r2SCAN meta-GGA run on LaNi₂SnGe (P4/nmm, tetragonal) finished: unscreened intraband plasma energy = 4.20 eV, minimum unscreened ħω_p over polarizations = 3.38 eV, lowest-energy plasmon = 14.60 eV, Q_LSP (−ε′/ε″) at 633 nm = 0.03, solar absorptance of an opaque sample = 45 %, VLT (10 nm film) = 35 %
r2SCAN meta-GGA run on CuAs₂ (P2₁/c, monoclinic) finished: shortest Cu–As bond length = 2.39 Å
r2SCAN+U run on Fe₂Mo₂O₇(SeO₃)₂·H₂O (C2/c, monoclinic) finished: effective hole mass along a direction 3° from the a axis = 22 m_e, effective mass of holes in the plane normal to that direction = 12 m_e
r2SCAN meta-GGA run on LuSb₂O₄I (P4/mmm, tetragonal) finished: Lu 5d PDOS per atom integrated over occupied states = 1.1, VBM-referenced center of mass of the occupied Lu 5d partial DOS = -4.75 eV, Lu 4f PDOS per atom integrated over occupied states = 14, VBM-referenced center of mass of the occupied Lu 4f partial DOS = -3.62 eV, Sb 5s PDOS per atom integrated over occupied states = 1.7, VBM-referenced center of mass of the occupied Sb 5s partial DOS = -7.22 eV
WC run on Fe₃In (Fm-3m, cubic) finished: N(E) within ~0.2 eV of EF = 1.094 states/eV per atom, avg. Fermi velocity vF = 2.542 10⁵ m/s, spin polarization P close to the Fermi level = -56.10 %, maximum atom-resolved spin moment = 2.452 μB
HSE06 with spin–orbit coupling run on BaVO₃Cl (Pnma, orthorhombic), negative charge carriers (e⁻) finished: Seebeck coefficient at 300 K and a carrier concentration of 1e+18 cm⁻³ = -636 μV K⁻¹, Seebeck coefficient at 300 K and a carrier concentration of 1e+19 cm⁻³ = -438 μV K⁻¹, Seebeck coefficient at 300 K and a carrier concentration of 1e+20 cm⁻³ = -245 μV K⁻¹, Seebeck coefficient at 300 K and a carrier concentration of 1e+21 cm⁻³ = -84 μV K⁻¹
r2SCAN+rVV10 run on tantalum(110)/ruthenium monosilicide (110) (caesium chloride type) interface (remark: this method failed its lab check) finished: work of separation = 4.58 J m⁻², W_adh (upper limit 2 × metal surface energy) = 4.58 J m⁻², θc = 53 degrees
r2SCAN meta-GGA run on Ag6ZnSn (P-1) finished: average partial charge on silver by Bader partitioning = -0.10 e, average partial charge on zinc by Bader partitioning = 0.31 e, average partial charge on tin by Bader partitioning = 0.31 e